First-principles data

r2SCAN+rVV10 predicts that monoclinic CuBi2Cs4Cl12 (C2/m) has a me*[010] of 2.2 mₑ, an electron effective mass me* at 2° to [101] of 4.0 mₑ and an electron effective mass me* at 2° to [10−1] of 43 mₑ. r2SCAN+rVV10 predicts that trigonal ScAg2Cs3Cl8 (P-3m1) has an in-plane (ab) electron effective mass of 13 mₑ. r2SCAN meta-GGA gives Ca3SiH2 (Cmcm) a conduction-band effective mass along c of 0.15 mₑ, a me* along a of 0.76 mₑ and a me*[010] of 0.77 mₑ. r2SCAN+rVV10 gives triclinic C11H17N5S2 (P-1) an effective electron mass at 4° to the a direction of 5.3 mₑ, a me* at 12° from the (010) plane normal of 14 mₑ and an electron mass 9° off the ab-plane normal of 33 mₑ. r2SCAN+rVV10 gives monoclinic Ac2CeRb3Se6 (C2/m) a me* along a of 18 mₑ and a me*[010] of 18 mₑ. r2SCAN+rVV10 predicts that monoclinic PuPb2CsBr8 (P2/m) has an electron effective mass along [101] of 3.8 mₑ. r2SCAN meta-GGA predicts that orthorhombic YLuS3 (Cmcm) has a me* along a of 0.36 mₑ, a conduction-band effective mass along c of 0.72 mₑ and a me*[010] of 0.81 mₑ. r2SCAN+rVV10 gives triclinic C14H19CrNO2S2 (P-1) an electron effective mass me* at 22° to [110] of 5.4 mₑ, an electron effective mass me* at 9° to [1−10] of 17 mₑ and an electron mass 6° off the ab-plane normal of 21 mₑ. r2SCAN+U predicts that RbTl2V3F12 (R-3m) has an in-plane (ab) electron effective mass of 6.1 mₑ. r2SCAN+rVV10 gives rhombohedral NpK2I6 (R-3) an in-plane (ab) electron effective mass of 6.6 mₑ. r2SCAN+rVV10 predicts that monoclinic Bi4Al2Ba3 (C2/c) has a me*[010] of 0.19 mₑ, an electron effective mass me* at 16° from c of 0.34 mₑ and a me* at 16° from the (100) plane normal of 1.4 mₑ. r2SCAN meta-GGA predicts that monoclinic ordered Mg0.5Zn0.5SiO3 (C2/c) has an electron mass 14° off the ab-plane normal of 0.41 mₑ, a me*[010] of 0.51 mₑ and an effective electron mass at 14° to the a direction of 0.55 mₑ.